r²SCAN gives the Y2Be2ZrO7(10-2) surface (No. 15) a surface energy of 0.98 J/m².
r²SCAN gives In3Te2S2 (No. 12) a calculated band gap of 0.00 eV.
r²SCAN predicts that CsTlPbF4 (No. 107) has a mean electron effective mass of 1.10 electron masses.
r²SCAN gives La2GeO2S3 (No. 62) an electron mass (along a) of 1.1 m_e, an electron mass (along c) of 1.5 m_e and an electron mass (along b) of 2.2 m_e.
r²SCAN predicts that SrCa2Rh (No. 63) has an interband ε2 (3 eV) of 6.4 and an interband ε2 (5 eV) of 2.3.
HSE06 + SOC gives hole carriers in BaAsF (No. 63) a highest power factor over relaxation time (300 K) of 1.2 ×10¹⁰ W/(m K² s) and a highest power factor over relaxation time (900 K) of 0.00082 ×10¹⁰ W/(m K² s).
HSE gives Cu3VTe2Se2 (No. 35) a calculated least direct gap of 1.56 eV, a calculated band gap with spin-orbit coupling of 1.18 eV and a calculated least direct gap with spin-orbit coupling of 1.56 eV.
HSE06 + SOC gives 2H-WSe2 a undoped conductivity over relaxation time (900 K) of 0.0023 ×10¹⁸ per Ω m s.
r²SCAN gives CuScOS (No. 17) a calculated least direct gap of 1.67 eV.
r²SCAN gives Mn (No. 139) a states at the Fermi level per eV per atom of its element (Mn 3d) of 0.51.
HSE gives LiCoAsO4 (P21/m) a sizes of the largest moments within atomic spheres (Co) of 2.63 μB.
r2SCAN+rVV10 predicts that Tl5ICl8 (No. 82) has a mean Bader basin volume (Tl) of 31.1 Å³, a mean Bader basin volume (I) of 27.0 Å³ and a mean Bader basin volume (Cl) of 29.3 Å³.
HSE predicts that CdZrBr6 (No. 163) has a calculated band gap of 3.62 eV.
r²SCAN gives BaAl2Si2O8 (No. 14) a mean Bader charge (Ba) of 1.70 e, a mean Bader charge (Al) of 2.58 e, a mean Bader charge (Si) of 3.33 e and a mean Bader charge (O) of -1.69 e.
r²SCAN gives scheelite CaCrO4 (remark: without LO-TO splitting) a highest zone-center phonon frequency of 945 cm⁻¹.
HSE06 + SOC predicts that hole carriers in GeSb2Se4 (No. 166) has a highest power factor over relaxation time (with a coefficient of at least 100 microvolt per K, 300 K) of 2.1 ×10¹⁰ W/(m K² s).
r²SCAN predicts that Sc2Ni2Zn (No. 15) has a colour CIELAB (L*) of 79, a colour CIELAB (a*) of 0.00, a colour CIELAB (b*) of 2 and a colour CIELAB (C*) of 2.
r²SCAN predicts that PdPt2Zn3 (No. 123) has a plasma frequency of 7.28 eV, a rms Fermi velocity of 11.9 ×10⁵ m/s, a resistivity times mean free path of 11.5 ×10⁻¹⁶ Ω m², a lowest plasma frequency of 6.55 eV, a highest plasma frequency of 8.55 eV and a resistivity times mean free path along best axis of 8.50 ×10⁻¹⁶ Ω m².
HSE predicts that N vacancy in Y2(CN2)3 (R-3c) has a transition level above valence band (+1/0) of 3.97 eV, a transition level below conduction band (+1/0) of 1.25 eV, a transition level above valence band (0/-1) of 4.47 eV, a transition level below conduction band (0/-1) of 0.75 eV, a transition level above valence band (-1/-2) of 4.99 eV and a transition level below conduction band (-1/-2) of 0.23 eV.
r²SCAN gives Ni4Rh5 (No. 139) an interband ε2 (3 eV) of 14 and an interband ε2 (5 eV) of 5.1.
GGA-PBEsol predicts that TaPd2 (No. 69) (remark: doubtful: it relaxed to a cell whose proportions differ from the given one's by over 8%) has an elastic constant C33 of 395.6 GPa, an elastic constant C44 of 94.11 GPa, a Poisson's ratio (Hill average) of 0.394, a longitudinal speed of sound in a polycrystal of 4.641 km/s, a transverse speed of sound in a polycrystal of 1.942 km/s and an elastic Debye temperature of 262.1 K.
PBEsol+DMFT predicts that Ir substituting for Mo in β-MoSi2 (P6222) (1 in 9) has a largest lasting moment of a d shell in the paramagnet of 0.070 μB and a largest instantaneous moment of a d shell of 1.686 μB.
GGA-PBEsol gives Sr2Pd2Al (Fdd2) a density of states within about 0.2 eV of the Fermi level of 0.534 states/eV per atom.
r²SCAN predicts that Ag3NbS2TeSe (No. 8) (+1% biaxial strain in the (001) plane) has a lattice constant a of 8.498 Å, a lattice constant b of 9.128 Å, a lattice constant c of 6.141 Å, a density of 4.798 g/cm³, a mean distance to the nearest neighbour of 2.474 Å and a shortest distance from Te to its first shell of neighbours of 2.735 Å.
r2SCAN with HSE06 band edges gives S_N in B1 AlN (in the growth that favours it most) a formation energy with Fermi level at valence band top (charge +1) of 1.37 eV, a formation energy with Fermi level at valence band top (charge 0) of 6.88 eV and a formation energy with Fermi level at valence band top (charge -1) of 12.85 eV.
r²SCAN predicts that YWN3 (No. 40) (at 300 K) has a lattice thermal conductivity (a) of 10 W/(m K), a lattice thermal conductivity (b) of 4.6 W/(m K) and a lattice thermal conductivity (c) of 3.5 W/(m K).
GGA-PBEsol predicts that Pb4SSe2Te (No. 22) (+3% biaxial strain in the (110) plane) (remark: doubtful: it relaxed to a cell whose proportions differ from the given one's by over 8%) has a volume of 30.2 Å³ per atom.
r²SCAN predicts that CdGaSbS (No. 160) has a shear modulus of 26 GPa and a Young's modulus of 68 GPa.
r2SCAN+rVV10 predicts that Sr8CuN2 (No. 12) has an elastic constant (C44) of 5.6 GPa, an elastic constant (C55) of 6.9 GPa, an elastic constant (C66) of 6.1 GPa, an elastic constant (C15) of 0.7 GPa, an elastic constant (C25) of 2.2 GPa and an elastic constant (C35) of 1.9 GPa.
r²SCAN gives Ca6Al2Bi (No. 71) a states at the Fermi level of 0.63 per eV per atom.
HSE predicts that a substitutionally disordered alloy of CaCo0.5Mg0.5Si2O6 (No. 15) has a calculated band gap of 4.78 eV.
r2SCAN+U and HSE06 gives Zn2CoO4 (No. 91) a highest polar longitudinal frequency of 687 cm-1.